Simulation summary

Formula  Space group  experiment  Method  Result
BaMnS2  Pnma  -  r2SCAN+rVV10  maximum sphere-projected spin moment 3.98 Bohr magnetons; energy of the most stable non-altermagnetic spin configuration with respect to the most stable altermagnetic one -65 meV per magnetic atom
Cs3NaV2Br9  C2/m  -  r2SCAN+U+rVV10  maximum sphere-projected spin moment 2.22 Bohr magnetons
K3Sc2VSe6  C2/m  -  r2SCAN+rVV10  maximum sphere-projected spin moment 1.86 Bohr magnetons
Sr5Ru2N7  P-1  -  r2SCAN meta-GGA  maximum sphere-projected spin moment 0.67 Bohr magnetons
NbMn4Ru  F-43m  -  r2SCAN meta-GGA  maximum sphere-projected spin moment 2.61 Bohr magnetons; mean spin-splitting energy over the uppermost 1 eV of the occupied bands 0.119 eV; average spin splitting in the lowest 1 eV of unoccupied states 0.12 eV; energy of the most stable non-altermagnetic spin configuration with respect to the most stable altermagnetic one 0.7 meV per magnetic atom
VFeCoZn  F-43m  -  r2SCAN meta-GGA  maximum sphere-projected spin moment 2.24 Bohr magnetons
CrRh3  Pmmn  -  r2SCAN meta-GGA  maximum sphere-projected spin moment 2.60 Bohr magnetons
Co6Ge2B  Amm2  -  r2SCAN meta-GGA  maximum sphere-projected spin moment 1.49 Bohr magnetons
FrMgCoF6  Imma  -  r2SCAN+U  maximum sphere-projected spin moment 3.15 Bohr magnetons; mean spin-splitting energy over the uppermost 1 eV of the occupied bands 0.021 eV; average spin splitting in the lowest 1 eV of unoccupied states 0.001 eV; energy of the most stable non-altermagnetic spin configuration with respect to the most stable altermagnetic one 0.7 meV per magnetic atom
LiCuU2O2Se2  P-4m2  -  r2SCAN meta-GGA  maximum sphere-projected spin moment 2.28 Bohr magnetons
TiCuAu4  Pmmm  -  r2SCAN meta-GGA  maximum sphere-projected spin moment 0.67 Bohr magnetons
MgCoSn  Pnma  -  r2SCAN meta-GGA  maximum sphere-projected spin moment 1.10 Bohr magnetons; energy of the most stable non-altermagnetic spin configuration with respect to the most stable altermagnetic one -23 meV per magnetic atom
TlAg3Cl2F6  C2/m  -  r2SCAN meta-GGA  maximum sphere-projected spin moment 0.34 Bohr magnetons; energy of the most stable non-altermagnetic spin configuration with respect to the most stable altermagnetic one -33 meV per magnetic atom
CuHfF6  C2/m  -  r2SCAN+U  maximum sphere-projected spin moment 0.85 Bohr magnetons
TlCo(SO4)2  C2/m  -  r2SCAN+U  maximum sphere-projected spin moment 3.06 Bohr magnetons
UB2C  Pmma  -  r2SCAN meta-GGA  maximum sphere-projected spin moment 1.46 Bohr magnetons
RuOBrCl  Imm2  -  r2SCAN+rVV10  maximum sphere-projected spin moment 0.58 Bohr magnetons
Ag3MgCl8  C2/m  -  r2SCAN+rVV10  maximum sphere-projected spin moment 0.36 Bohr magnetons
Mo3S4  P-1  -  r2SCAN meta-GGA  maximum sphere-projected spin moment 0.28 Bohr magnetons
Hf3Fe2Au  P4/mmm  -  r2SCAN meta-GGA  maximum sphere-projected spin moment 1.59 Bohr magnetons
Tl4WF7  C2/m  -  r2SCAN+U  maximum sphere-projected spin moment 1.49 Bohr magnetons
FeRh4Al3  P4/mmm  -  r2SCAN meta-GGA  maximum sphere-projected spin moment 3.42 Bohr magnetons
Rb2K3IrO6  C2/m  -  r2SCAN meta-GGA  maximum sphere-projected spin moment 0.73 Bohr magnetons
K2NiF4-type La2CoO4  -  La2CoO4 (phase not stated): ordered moment = 2.9 μB (single crystal, for Co, same in both magnetic phases, not corrected for zero-point reduction, neutron diffraction)  r2SCAN+U  maximum sphere-projected spin moment 2.44 Bohr magnetons